Computed values

Task: estimate the RPA@r2SCAN result for AgKH3 (I4/mmm, #139) (remark: doubtful: it includes the strain energy of another functional's geometry).
Answer: formation enthalpy 0.08 eV per atom

Task: estimate the r2SCAN result for Cd2HgO3 (Imm2).
Answer: formation enthalpy -0.86 eV per atom

Q: What does r2SCAN give for BeLiPO4 (I-4, #82)?
A: The formation enthalpy is -2.68 eV per atom.

Task: estimate the r2SCAN+rVV10 result for Rb3In2Bi3 (Cmcm).
Answer: formation enthalpy -0.43 eV per atom

Q: What does r2SCAN give for Ni2Sr3 (Cmmm, #65)?
A: The formation enthalpy is 0.06 eV per atom.

Q: What does PET-OMAD-S (machine-learned potential) give for NbPd2Al (P63/mmc)?
A: The formation enthalpy is -0.51 eV per atom.

Q: What does r2SCANh give for Zn8Mg16PoSe15S8 (P1, #1)?
A: The formation enthalpy is -1.31 eV per atom.

Q: What does r2SCAN+rVV10 give for SrCa3N (P21/c)?
A: The formation enthalpy is -0.48 eV per atom.

Q: What does r2SCAN give for ZnCa (Pnma, #62)?
A: The formation enthalpy is -0.25 eV per atom.

Task: estimate the HSE06 result for Rb4K2AsP (C2/m).
Answer: formation enthalpy -0.26 eV per atom

Q: What does r2SCAN give for BaCa2AgF8 (P-1)?
A: The formation enthalpy is -3.44 eV per atom.

Q: What does r2SCAN+rVV10 give for a random mixed crystal of Hg0.743Cd0.257Te (F-43m, #216)?
A: The formation enthalpy is -0.25 eV per atom.

Task: estimate the PET-OMAD-S (machine-learned potential) result for GaAl3P3Bi (R3m, #160).
Answer: formation enthalpy -0.28 eV per atom

Task: estimate the HSE06 result for WHfS2Te2 (P-6m2, #187) (remark: doubtful: it includes the strain energy of another functional's geometry).
Answer: formation enthalpy -0.82 eV per atom

Q: What does PBEsol give for Au5Sn (R32)?
A: The formation enthalpy is -0.06 eV per atom.
When it is measured, the formation enthalpy is -34.8 kJ/mol (ζ′, hcp).

Q: What does r2SCAN give for a random mixed crystal of Cu0.5Ag0.5AlS2 (I-42d, #122)?
A: The formation enthalpy is -0.93 eV per atom.